First-principles data

formula  space group  theory  result
LaHfSbO6  P-1  r2SCAN+rVV10  mass density 7.52 g/cm³; ΔE vs. competing phases 1 meV per atom; cohesive energy Ec 6.47 eV atom⁻¹
monoclinic KNa₃CaFe₃P₄O₁₆  Pm  DFT (r2SCAN)  mass density 3.53 g/cm³; ΔE vs. competing phases 58 meV per atom; cohesive energy Ec 5.13 eV atom⁻¹
orthorhombic vanadium antimonide VSb  Cmcm  r2SCAN+rVV10  mass density 6.91 g/cm³; cohesive energy Ec 4.14 eV atom⁻¹; density of states at the Fermi level 0.19 per eV per atom
tetragonal Nd-Co-Sn compound NdCo₄Sn₆  I4̄2m  r2SCAN+rVV10  mass density 8.75 g/cm³; ΔE vs. competing phases 36 meV per atom; density of states at the Fermi level 0.43 per eV per atom